Calculated properties

At the HSE06 level, Sc₂O(TeO₃)₂ (C2/c, #15) shows a computed E_g (direct) of 4.97 eV, a computed E_gap with SO coupling of 4.88 eV and a computed direct band gap with SOC of 4.93 eV.

According to r2SCAN+rVV10, diyttrium trisulfide (Ia-3, #206) has a bulk modulus K of 70 GPa.

At the r2SCAN+rVV10 with HSE06 band edges level, Pd on Mo's site in 2H-MoS2 (P63/mmc) shows a zero-phonon line energy E_ZPL for capture of an electron by the defect with charge 0 of 0.80 eV, a reorganization energy for electron capture by the q = 0 defect of 0.12 eV, a mean phonon energy E_ph for capture of an electron by the 0 charge state of 26 meV, a Huang–Rhys factor (lower bound) for electron capture in the 0 charge state of 4.5, a classical electron capture barrier for charge state 0 of 0.98 eV and a peak emission energy E_em for electron capture at charge 0 (if radiative) of 0.68 eV.

At the r²SCAN level, Hf2V4Ge3C3 (C2/c) shows an average volume per atom of 13.0 A^3/atom.

According to r2SCAN+SOC, Na₂Ni₂MnO₆ (C2/m, #12) has an orbital moment per Ni atom for M ∥ [1 0 −0.54] of 0.014 μ_B, an orbital moment per Mn atom for M ∥ [1 0 −0.54] of -0.014 μ_B, an orbital moment per Ni atom for M ∥ [0.87 0 1] of 0.054 μ_B and an orbital moment per Mn atom for M ∥ [0.87 0 1] of -0.014 μ_B.

At the r2SCAN+U level, LiInVCl₆ (P-31c, #163) shows a conduction-band density-of-states effective mass of 1.1 m0, an effective density of states in the conduction band at room temperature of 2.9e+19 cm^-3, a splitting between the lowest CB and the next like-spin CB of 0.13 eV, a hole effective mass m_p* of 13 m0, a valence-band density-of-states effective mass of 10 m0 and a hole effective density of states (Nv) at room temperature of 8.3e+20 cm^-3.

At the HSE06 level, Li₂TlSbCl₆ (R-3, #148) shows a computed E_g (direct) of 3.55 eV, a computed E_gap with SO coupling of 3.23 eV and a computed direct band gap with SOC of 3.23 eV.

According to r2SCAN+rVV10, antifluorite Mg₂Si (111) on rhombohedral InGaZnO₄ (11-20) has a work of interfacial separation of 1.78 J m-2, a minimum interfacial distance of 1.95 Å and an interfacial dipole energy of -1.13 eV.

According to r²SCAN, Ca₂CdP₂ (Cmc2₁, #36) (remark: signs depend on the cell's orientation) has an ionic contribution to the electro-optic coefficient r33 of 0.77 pm/V, an ionic contribution to the electro-optic coefficient r23 of 0.38 pm/V, an ionic contribution to the electro-optic coefficient r51 of -0.35 pm/V, an ionic contribution to the electro-optic coefficient r13 of 0.74 pm/V and an ionic contribution to the electro-optic coefficient r42 of -0.42 pm/V.

At the TASK level, In₂GaN₃ (P3m1, #156) shows a computed band-gap energy of 0.70 eV.

At the r2SCAN+U level, NiRhF₄ (P-1, #2) shows an average spin moment m_s per Ni site including the moments it induces of 2 μ_B.

At the r²SCAN level, CaCo₄Ga₈ (I4/mmm, #139) shows a ρλ along the worst axis of 25.7 ×10⁻¹⁶ Ω m².

At the r2SCAN+U+rVV10 shifted to the HSE06 gap level, ordered VBr₀.₅Cl₁.₅ (C2/m, #12) shows an absorption threshold for vertical transitions at α = 1 μm⁻¹ of 4.32 eV, a computed offset of the absorption onset above the band gap of 0.17 eV, an absorption threshold for vertical transitions at α = 10 μm⁻¹ of 5.46 eV, a 589 nm absorption coefficient due to k-conserving transitions of 0.00 per μm and a theoretical maximum power conversion efficiency of a 0.5 μm thick solar cell from direct absorption of 0.0 %.

According to PBEsol, Nb5As2P3 (P-6m2) has a mean density of states in a window of roughly ±0.2 eV centred on E_F of 0.242 states/eV per atom, a Voigt–Reuss–Hill shear modulus of 115.8 GPa, a Hill-averaged Young's modulus of 288.5 GPa, a C11 of 266.4 GPa, a C12 of 110.2 GPa and a C13 of 151.2 GPa.

At the r2SCAN+rVV10 level, Pb₂Bi₂Te₅ (P-3m1, #164) (remark: may be too low, without LO-TO splitting) shows a highest phonon frequency ω_max of 139 1/cm.

At the r²SCAN level, SrPd₄Zn₂Al (R-3m, #166) shows a Zn quadrupolar coupling magnitude of 12.2 MHz, a highest Zn NQR frequency of 3.66 MHz, a main component V_zz of the EFG tensor at Al of -0.61 ×10²¹ V/m², a η of the EFG at Al of 0.00, an Al quadrupolar coupling magnitude of 2.15 MHz and a highest Al NQR frequency of 0.646 MHz.